Calculations on SnTiBa2O6 (Fm-3m, cubic) with DFT (r2SCAN) yield a hole self-trapping energy of 0.24 eV and a position of the hole polaron level relative to the valence band edge of 0.98 eV.

With r2SCAN+rVV10, we obtain for SF8 (C2/c, monoclinic) a hole self-trapping energy of 0.34 eV, a position of the hole polaron level relative to the valence band edge of 0.67 eV and a hole hopping activation energy Ea of 0.00 eV.

With r2SCAN+rVV10, we obtain for Cs2C2O4 (Pbam, orthorhombic) a hole self-trapping energy of 1.21 eV and a position of the hole polaron level relative to the valence band edge of 3.04 eV.

Calculations on GaCa5Rb9Br10F10 (I4, tetragonal) with r2SCAN+rVV10 yield a hole self-trapping energy of 1.31 eV and a position of the hole polaron level relative to the valence band edge of 2.62 eV.